{"formula": "orthorhombic BaGdAgSe3", "sg": "Cmcm", "xc": "r²SCAN+rVV10", "T_ord (mean field) [K]": 2.8, "Curie–Weiss θ [K]": -3.2}
{"formula": "monoclinic Ca2CoSbO6", "sg": "P2_1/c", "xc": "r²SCAN+U", "T_ord (mean field) [K]": 52, "Curie–Weiss θ [K]": -100, "magnon energy bandwidth [meV]": 9.8, "spin-wave velocity along the fastest direction [km s⁻¹]": 6.2}
{"formula": "orthorhombic Y2CoIrGa", "sg": "Imm2", "xc": "r2SCAN", "T_ord (mean field) [K]": 204, "Curie–Weiss θ [K]": 204, "magnon energy bandwidth [meV]": 189}
{"formula": "triclinic Ba3Mn3N5", "sg": "P-1", "xc": "r2SCAN", "T_ord (mean field) [K]": 771, "Curie–Weiss θ [K]": -898, "magnon energy bandwidth [meV]": 252, "spin-wave velocity along the fastest direction [km s⁻¹]": 62}
{"formula": "tetragonal Hf3MnRu2", "sg": "P4/mmm", "xc": "r2SCAN", "T_ord (mean field) [K]": 1410, "Curie–Weiss θ [K]": 1310, "magnon energy bandwidth [meV]": 753}
{"formula": "trigonal ZrVBr6", "sg": "P-31m", "xc": "r²SCAN+U+rVV10", "T_ord (mean field) [K]": 89, "Curie–Weiss θ [K]": -89, "magnon energy bandwidth [meV]": 15, "spin-wave velocity along the fastest direction [km s⁻¹]": 15, "minimum spin-wave velocity [km s⁻¹]": 1.4}
{"formula": "double perovskite Ca2CoTeO6", "xc": "r²SCAN+U", "T_ord (mean field) [K]": 12, "Curie–Weiss θ [K]": -21, "magnon energy bandwidth [meV]": 3.1, "spin-wave velocity along the fastest direction [km s⁻¹]": 0.55, "minimum spin-wave velocity [km s⁻¹]": 0.20}
{"formula": "orthorhombic TaVPd4", "sg": "Pmmm", "xc": "r2SCAN", "T_ord (mean field) [K]": 637, "Curie–Weiss θ [K]": -623, "magnon energy bandwidth [meV]": 199}
{"formula": "monoclinic LiAc2RuO6", "sg": "C2/m", "xc": "r2SCAN", "T_ord (mean field) [K]": 65, "Curie–Weiss θ [K]": -174, "magnon energy bandwidth [meV]": 21, "spin-wave velocity along the fastest direction [km s⁻¹]": 13}
{"formula": "SnIrO4", "sg": "Cmmm", "xc": "r2SCAN", "T_ord (mean field) [K]": 247, "Curie–Weiss θ [K]": 192, "magnon energy bandwidth [meV]": 337}